First-principles data

Within r²SCAN, Mn2CoAl (F-43m) is found to have a unit cell volume (16 atoms) of 206.1 Å³.
bct tin (I4/mmm, no. 139) was studied in rVV10, where its unit cell volume equals 58.00 Å³ and its number of atoms in the cell equals 2.
Ti15O14N7 (P-3, no. 147) was studied in r²SCAN, where its unit cell volume (36 atoms) equals 382.3 Å³ and its volume per atom equals 10.62 Å³.
Rb4U3Si4O17 (C2/m, no. 12) was studied in r2SCAN+U, where its unit cell volume equals 972.2 Å³ and its number of atoms in the cell equals 56.
CaCo2MnO6 (Cm, no. 8) was studied in r²SCAN, where its unit cell volume (Z = 2) equals 226.4 Å³.
Ga3AlBN5 (R3m, no. 160) was studied in HSE, where its unit cell volume (hexagonal axes, Z = 3) equals 303.1 Å³.
Within r²SCAN, NiGa4 (P3121, no. 152) is found to have a unit cell volume (Z = 3) of 239.3 Å³.
Within GGA-PBE, rhombohedral Bi (R-3m) is found to have a unit cell volume (hexagonal axes, 6 atoms) of 220.0 Å³ and a volume per atom of 36.67 Å³.